{"compound": "monoclinic Li4PbRhO6", "space_group": "C2, #5", "method": "DFT-HSE06", "calculated minimum direct band gap [eV]": 1.59}
{"compound": "orthorhombic PbIn2O4", "space_group": "Pnma, #62", "method": "DFT-HSE06", "calculated minimum direct band gap [eV]": 3.39}
{"compound": "InGeTe", "space_group": "R-3m", "method": "HSEsol", "calculated minimum direct band gap [eV]": 0.06, "ρ_calc [g/cm³]": 5.67, "energy above the lowest-energy combination of other phases [meV/atom]": 37}
{"compound": "trigonal Rb6V3Br14", "space_group": "P3, #143", "method": "r²SCAN+U+rVV10", "calculated minimum direct band gap [eV]": 0.31}
{"compound": "Li2PbGeS4", "space_group": "I-42m", "system": "on the r2SCAN structure", "method": "G0W0@r²SCAN, plus r²SCAN's shift by spin-orbit coupling", "calculated minimum direct band gap [eV]": 2.75}
{"compound": "tetragonal Li6CoO4", "space_group": "P42/nmc, #137", "method": "DFT-HSE06", "calculated minimum direct band gap [eV]": 4.38}
{"compound": "CsGaH3", "space_group": "P-1", "method": "DFT-HSE06", "calculated minimum direct band gap [eV]": 4.22, "calculated E_g^SOC [eV]": 4.12}
{"compound": "NaPaO3", "space_group": "Pm-3m", "method": "DFT-HSE06", "calculated minimum direct band gap [eV]": 4.69, "calculated E_g^SOC [eV]": 4.09}